First-principles data

GFN1-xTB (tight binding) run on trigonal LiMo3S6 in P-3m1 finished: conventional cell volume (10 atoms) = 162.1 Å³
SevenNet-l3i5 (machine-learned potential) run on orthorhombic Zr3Rh2PdAl2In in Amm2 (remark: doubtful: it relaxed to a cell whose proportions differ from the given one's by over 8%) finished: conventional cell volume = 336.5 Å³, number of atoms in the cell = 18, volume per atom = 18.69 Å³
DFT-r2SCAN run on orthorhombic LaZn2In in Cmcm finished: volume of the unit cell = 355.8 Å³, number of atoms in the cell = 16
DFT-r2SCAN run on rhombohedral NiO(OH) in R-3m finished: conventional cell volume (hexagonal axes) = 201.4 Å³, number of formula units Z = 6